Calculated properties

## scandium titanium magnesium nitride Sc₂TiMgN (No. 123)
PBEsol results
unit-cell volume (5 atoms): 82.94 Å³
volume per atom: 16.59 Å³

## NiPdSn2S6 (Cm)
rev-vdW-DF2 results
unit-cell volume: 454.3 Å³
number of formula units Z: 2

## cobalt oxyfluoride (No. 92)
PET-OMat-S (machine-learned potential) results
remark: not the ground state
unit-cell volume (12 atoms): 122.7 Å³

## MnNiSn₄ intermetallic (No. 97)
MACE-MPA-0 (machine-learned potential) results
unit-cell volume: 239.7 Å³
number of atoms in the cell: 12
volume per atom: 19.98 Å³

## Ga3AlPAs3 (Pmm2)
GFN1-xTB (tight binding) results
unit-cell volume: 184.7 Å³
number of formula units Z: 1
volume per atom: 23.09 Å³

## TiFe₃Cd₂ intermetallic (No. 123)
r²SCAN results
remark: doubtful
unit-cell volume: 93.23 Å³
number of formula units Z: 1

## PdInSn intermetallic (No. 131)
HISS results
unit-cell volume (Z = 2): 131.4 Å³

## tin vanadium fluoride Sn₂VF₈ (No. 12)
r2SCAN+U+rVV10 results
unit-cell volume: 330.7 Å³
number of atoms in the cell: 22

## Hf2PtGe (P21/m)
PBEsol results
unit-cell volume (Z = 2): 148.1 Å³
volume per atom: 18.51 Å³

## yttrium tin nitride YSn₂N₃ (No. 139)
PET-MAD-S 1.6 (machine-learned potential) results
unit-cell volume: 168.3 Å³
number of formula units Z: 2

## WPd7 (I4/mmm)
MACE-MPA-0 (machine-learned potential) results
unit-cell volume: 244.7 Å³
number of atoms in the cell: 16
volume per atom: 15.29 Å³

## rock-salt TiN (Fm-3m)
PBEsol results
unit-cell volume (Z = 4): 74.42 Å³

## Mo₂S₂SeTe (No. 156)
rVV10 results
unit-cell volume: 126.6 Å³
number of formula units Z: 1

## RbCaSbBr6 (P312)
MACE-MPA-0+D3(BJ) (machine-learned potential) results
unit-cell volume (9 atoms): 342.6 Å³

## CuIn₅ intermetallic (No. 123)
r²SCAN results
unit-cell volume: 138.5 Å³
number of formula units Z: 1

## Cd8SeSTe6 (Pm)
PET-OMAD-S (machine-learned potential) results
unit-cell volume (16 atoms): 514.8 Å³